Computed values

r²SCAN run on CuPdZr2 (No. 38) finished: stiffness coefficient c44 = 2.0 GPa, stiffness coefficient c55 = 69.4 GPa, stiffness coefficient c66 = 69.0 GPa